{"compound": "Li2Cu2SiTe3Se", "space_group": "Cm, no. 8", "method": "r2SCAN", "volume of the conventional unit cell (Z = 2) [Å³]": 419.8, "volume per atom [Å³]": 23.32}
{"compound": "Pd5Pt6Cu", "space_group": "Immm", "method": "r2SCAN", "volume of the conventional unit cell [Å³]": 355.7, "number of atoms in the cell": 24, "volume per atom [Å³]": 14.82}
{"compound": "zircon-type ScPO4", "space_group": "I41/amd", "method": "MACE-MPA-0 (machine-learned potential)", "volume of the conventional unit cell (Z = 4) [Å³]": 262.2}
{"compound": "ordered Cd0.25Zn0.75Te", "space_group": "I-42m, no. 121", "method": "Stillinger-Weber (force field)", "volume of the conventional unit cell [Å³]": 475.1, "number of atoms in the cell": 16}
{"compound": "Li(O2)4", "space_group": "R-3m, no. 166", "method": "r2SCAN+rVV10", "volume of the conventional unit cell (hexagonal axes) [Å³]": 313.2, "number of formula units Z": 3}
{"compound": "Ti5In", "space_group": "P-62m, no. 189", "method": "r2SCAN", "volume of the conventional unit cell [Å³]": 107.1, "number of formula units Z": 1}
{"compound": "Ga3Al2P4N", "space_group": "R3m, no. 160", "method": "MACE-MPA-0 (machine-learned potential)", "volume of the conventional unit cell (hexagonal axes, Z = 3) [Å³]": 570.5}
{"compound": "Ti4Ru3Cu3", "space_group": "P2_1/m, no. 11", "method": "r2SCAN", "volume of the conventional unit cell (40 atoms) [Å³]": 548.0}